Computed values

crystal  symmetry  case  functional  remark  specific surface energy [J/m2]
La3V2N6  #139  (101) face, 7.6 Å film  PET-MAD-S 1.6 (machine-learned potential)  -  1.2
Fe3GaSb2  P6/mmm  (0001) surface  DFT (r2SCAN)  -  0.6
NiAs-type MgTe  P63/mmc  (10-11) surface  r²SCAN+rVV10  -  0.6
MgScCu2  P63/mmc  (10-10) surface, 3.8 Å film  DFT (PBEsol)  -  1.7
Na2SbBr5  #5  (31-1) face  r²SCAN+rVV10  -  0.2
TmBO3  P-62c  (10-10) surface  DFT (r2SCAN)  -  1.3
ScPt2In  P4/mmm  (110) surface, 12.1 Å film  hybrid DFT (HSE06)  doubtful: it includes the strain energy of another functional's geometry  1.0
AuGa  #62  (100) face, 12.1 Å film  PBEsol+D3  doubtful: it includes the strain energy of another functional's geometry  1.5
YFeSi2  #11  (10-1) face, Si termination above Si and Fe  DFT (r2SCAN)  -  1.9
Nb2AuSn  #139  (101) face, a half-occupied layer of Sn termination above Nb  DFT (r2SCAN)  -  1.9
Sr3C4Te  #71  (130) face  DFT (r2SCAN)  -  0.3
GaAl3P2Sb2  #8  (010) face, 8.2 Å film  DFT (r2SCAN)  -  0.7
DyMgIn  P-62m  (11-21) surface  DFT (r2SCAN)  -  1.1
MgNiSnO4  #91  (110) face  DFT (r2SCAN)  -  1.4
PtCu4  #87  (001) face, 5.5 Å film  DFT (PBEsol)  -  1.9
AlSiCN  #31  (010) face  DFT (r2SCAN)  -  2.3
Nb3V7O20  #8  (10-1) face  DFT (r2SCAN)  -  1.1
ScMg8N2  #164  (01-13) face  DFT (r2SCAN)  -  0.8
SrCaAu2Zn2  #164  (11-20) face, 11.3 Å film  HSE12s  doubtful: it includes the strain energy of another functional's geometry  0.8
Au5Al6O12  #10  (12-1) face  DFT (r2SCAN)  -  1.1
GeSiS4  #82  (001) face  r²SCAN+rVV10  -  0.7
Na14Li  #136  (111) face  DFT (r2SCAN)  perhaps lowered by a distortion  0.2
AgTeO2(NO3)  #60  (110) face, Ag termination above 2 O  DFT (r2SCAN)  -  0.3
Tm4N3Se  #166  (01-15) face  DFT (r2SCAN)  -  1.2
Zr2InAl  #119  (100) face, 10.4 Å film  BLYP  doubtful: it includes the strain energy of another functional's geometry  1.1
MoO(SO4)  #2  (100) face, S termination above O  r²SCAN+U  -  0.5
Ga3VO7  #160  (11-23) face  DFT (r2SCAN)  may be polar  1.2
Mn3Bi2Sb  #194  (21-30) face  DFT (r2SCAN)  -  0.8
Ta2Cr2C3  C2/m  (201) surface, no spin  DFT (PBEsol)  -  2.5